With DFT-r2SCAN, we obtain for InGa4Al2Sb7 (space group R3m) (-4.5% biaxial strain in the (0001) plane) an εzz (z normal to the (0001) plane) of 2.363 %.